DFT results

CaV4O10 in Pmm2, No. 25 was studied in r²SCAN+U, where its vibrational Helmholtz free energy at 50 K equals 75 meV/atom, its vibrational Helmholtz free energy at 100 K equals 74 meV/atom, its vibrational Helmholtz free energy at 200 K equals 66 meV/atom, its vibrational Helmholtz free energy at 298 K equals 50 meV/atom, its vibrational Helmholtz free energy at 600 K equals -31 meV/atom and its vibrational Helmholtz free energy at 1000 K equals -192 meV/atom.

Within r²SCAN, IrPdPt in C2/m, No. 12 is found to have an ωp of 5.44 eV, an rms band velocity at the Fermi level of 3.82 ×10⁵ m/s, a ρλ of 7.09 ×10⁻¹⁶ Ω m², a ħω_p,min of 4.33 eV, an ωp,max of 6.36 eV and a ρ0λ along the best axis of 5.53 ×10⁻¹⁶ Ω m².

In3AlSb2As2 in R3m (+2.4% biaxial strain in the (0001) plane, other dimensions held) was studied in GGA-PBEsol, where its lowest optical phonon frequency at Γ (imaginary shown as negative) equals 30.09 cm⁻¹.

Within r²SCAN, Y2RuPt in P4/mmm is found to have a ΔEf of -0.9 eV/atom.

C4H4AgF4N2NbO in Cmce, No. 64 was studied in r²SCAN+rVV10 (remark: without LO-TO splitting), where its highest optical phonon frequency at Γ equals 3236 cm⁻¹.

Within r²SCAN, LaTiVO6 in P-1 (no spin) is found to have an average volume per atom of 14 Å³/atom.

The (110) surface of In8As7P in F-43m, No. 216 (In4As4-terminated, with In4As3P beneath and, on the other side, In4As3P-terminated, with In4As4 beneath) was studied in r²SCAN+rVV10, where its surface energy γ̄ (mean of top and bottom surfaces) equals 0.71 J/m2 and its mean direction-averaged surface stress (tensile positive) equals 0.5 N/m.

Within r²SCAN, the (111) surface of CuMoO4-III in P-1, No. 2 (terminated by 2 O, with O beneath) is found to have an outward displacement of the outermost O atoms relative to the slab centre of -0.11 angstrom.

Ag6ZnGa5 in C2/m, No. 12 was studied in r²SCAN, where its ΔEf equals 0.0 eV/atom.

Within r²SCAN with spin–orbit coupling, BaCu2SnS4 in P3121 (remark: The undoped crystal's own electrons and holes change the coefficient by 10 μV/K or more up to 10¹⁹ per cm³ at 900 K, and the second set's often at heavier doping and lower temperature too. Those values, of which some even have their sign reversed, hang on the gap, and on giving electrons and holes the same relaxation time. r2SCAN usually makes a gap too narrow. HSE06 gives these bands a gap of 1.60 eV) is found to have a Seebeck coefficient at zero doping and T = 600 K of -506 μV/K and a Seebeck coefficient at zero doping and T = 900 K of -358 μV/K.

CoBe3 in P4/mmm, No. 123 was studied in r²SCAN, where its mass per unit volume equals 4.30 g/cc, its E_hull (compound itself excluded from the hull) equals 46 meV/atom, its cohesive energy Ec equals 4.21 eV/atom and its electronic density of states at the Fermi level N(EF) equals 0.41 per eV per atom.

Li2CuCdCl6 in C2/c, No. 15 was studied in r²SCAN+U, where its absolute value of the nuclear quadrupole coupling constant of copper equals 99.9 MHz, its highest Cu NQR frequency equals 51.9 MHz, its EFG tensor eigenvalue Vzz for Cd equals -3.98 ×10²¹ V/m² and its ηQ(Cd) equals 0.52.

Within MS1, Ti7GaN2 in Fm-3m, No. 225 is found to have an average volume per atom of 14 Å³/atom.

Within HSE, the (101) surface of C28H28Br2Cd2N4O10 in P-1, No. 2 (O-terminated, with H beneath, from the bulk band edges) is found to have a surface ionization potential (IP) of 6.7 eV.

Within r²SCAN, Sc5HfAl3 in P63/mcm is found to have a DOS at the Fermi level of 0.88 per eV per atom.

Within r²SCAN+rVV10, AsOF3 in P1, No. 1 is found to have an energy above hull (E_hull) of 6 meV/atom, a cohesive energy Ec of 3.71 eV/atom and a mass per unit volume of 3.87 g/cc.

YTi2Ga4 in I4/mmm, No. 139 was studied in r²SCAN, where its orbital-resolved DOS at EF for Y 4d (eV⁻¹ per Y atom) equals 0.45, its orbital-resolved DOS at EF for Ti 3d (eV⁻¹ per Ti atom) equals 1.06, its orbital-resolved DOS at EF for Ga 4s (eV⁻¹ per Ga atom) equals 0.018 and its orbital-resolved DOS at EF for Ga 4p (eV⁻¹ per Ga atom) equals 0.19.

Within r²SCAN+rVV10, SmBi in Fm-3m is found to have an unscreened Drude plasma frequency ħω_p of 2.36 eV, a lowest-energy plasmon of 12.73 eV, a fraction of incident sunlight absorbed by an opaque specimen of 58 %, a visible light transmittance of a 10 nm film of 33 % and an absorptive part ε2 of the interband dielectric function averaged from 800 to 2500 nm of 12.

Within r²SCAN with the coupling to phonons, NbMo3N in P4/nmm, No. 129 is found to have a Sommerfeld constant γ from r2SCAN of 3.99 mJ/(mol K²).

Within r²SCAN+rVV10, NiSBr in Pmmn, No. 59 is found to have an absolute value of the nuclear quadrupole coupling constant of sulfur of 5.16 MHz, a highest S NQR frequency of 2.90 MHz, an EFG tensor eigenvalue Vzz for Br of -33.4 ×10²¹ V/m², a ηQ(Br) of 0.30, an absolute value of the nuclear quadrupole coupling constant of bromine of 249 MHz and a highest Br NQR frequency of 127 MHz.

Within PET-OMAD-S (machine-learned potential), Hf3ZrCN3 in Pmm2, No. 25 is found to have a ΔEf of -1.8 eV/atom.

the Hf0.9Mg0.1O1.9/4H-SiC interface was studied in r²SCAN (remark: a learned potential made the glass), where its ρ (insulator) equals 8.674 g/cc and its relative permittivity of the insulating film at optical frequencies equals 4.077.

Within r²SCAN+rVV10, the (010) surface of NiS6F2 in C2/m, No. 12 (F-terminated, with 2 S beneath, from the bulk band edges) is found to have a surface ionization potential (IP) of 6.2 eV.

CuHg2AlSe4 in I-4, No. 82 (at 300 K) was studied in r²SCAN+rVV10, where its lattice thermal conductivity along the a axis within a single 100 nm grain equals 0.52 W m⁻¹ K⁻¹, its lattice thermal conductivity along the b axis within a single 100 nm grain equals 0.52 W m⁻¹ K⁻¹ and its lattice thermal conductivity along the c axis within a single 100 nm grain equals 0.45 W m⁻¹ K⁻¹.

Within HSE, C16H10HgN4O2 in P-1, No. 2 is found to have a calculated min. direct gap of 2.68 eV, a calculated SOC-corrected band gap of 2.67 eV and a calculated smallest same-k valence-to-conduction gap with SOC of 2.67 eV.

Within r²SCAN with spin–orbit coupling, NaMg2V3O10 in P-1 is found to have a valence-band spin splitting Δv of 0.00 meV, a VB spin-splitting coefficient α of 0.00 eV Å, a conduction-band spin splitting of 0.00 meV and a spin-splitting coefficient α for conduction electrons of 0.00 eV Å.

Within r²SCAN, YAuZn4 in F-43m, No. 216 (on the lattice of YRhZn4) is found to have an average DOS within approximately ±0.2 eV of the Fermi level of 0.516 states/eV per atom.

The (101) surface of YB4 in P4/mbm (3.5 Å film) was studied in TM (remark: doubtful: it includes the strain energy of another functional's geometry), where its surface formation energy equals 2.6 J/m2.

Within r²SCAN, ScPdZnGa in F-43m, No. 216 is found to have a DOS at the Fermi level of 0.36 per eV per atom.

Within r²SCAN, Y2RhSn4 in Amm2 is found to have an EFG tensor eigenvalue Vzz for Rh of -0.95 ×10²¹ V/m² and a ηQ(Rh) of 0.95.

Within r²SCAN, Y3Pd7Ge4 in C2/m, No. 12 is found to have a ⟨V_Bader⟩(Y) of 14.9 Å³, a ⟨V_Bader⟩(Pd) of 19.2 Å³ and a ⟨V_Bader⟩(Ge) of 17.3 Å³.

The (110) surface of Rb3MnH5 in I4/mcm (ending in half a plane of Rb2H2 over Rb, from the bulk band edges) was studied in r²SCAN, where its CBM depth below vacuum equals 1.0 eV.